DFT results

Q: What does DFT-r2SCAN give for CSiO$_{4}$ [Imm2, no. 44]?
A: The cell volume (24 atoms) is 295.5 Å³ and the volume per atom is 12.31 Å³.

Q: What does DFT-r2SCAN give for BaPbF$_{6}$ [R-3, no. 148]?
A: The cell volume (hexagonal axes) is 361.2 Å³ and the number of atoms in the cell is 24.

Task: estimate the r2SCAN+rVV10 result for Li$_{6}$Ba$_{2}$Mg [C2/m, no. 12].
Answer: cell volume (18 atoms) 555.5 Å³

Q: What does DFT-r2SCAN give for Mg2GaSi [C2]?
A: The cell volume (Z = 2) is 153.4 Å³.